We ran r2SCAN on Pd2SnTe [P-6m2] and found that its formation energy from the elements is -0.45 eV per atom.
When Ti3Tl2B4 [R-3m] is calculated with r2SCAN, the formation energy from the elements is -0.64 eV per atom.
When Yb [Im-3m, no. 229] is calculated with r2SCAN, the formation energy from the elements is -0.02 eV per atom.
We ran r2SCAN on Sc₃BN [R-3m, no. 166] and found that its formation energy from the elements is -1.11 eV per atom.
We ran r2SCAN0 on alpha-ZrSi [Pnma, no. 62] and found that its formation energy from the elements is -1.06 eV per atom. Experimentally, ZrSi (Pnma) has a formation enthalpy of -37 kcal/mol (FeB type, 298 K).
When the Ca-Mg-Al compound Ca₅Mg₄Al [P4/mmm, no. 123] is calculated with PBEsol, the formation energy from the elements is -0.11 eV per atom.
When LiNi2Al [P4/mmm] is calculated with RPA@r2SCAN, the formation energy from the elements is -0.30 eV per atom.
When Rb2VCl4Br2 [I4/mmm] is calculated with MACE-MPA-0 (machine-learned potential), the formation energy from the elements is -1.60 eV per atom.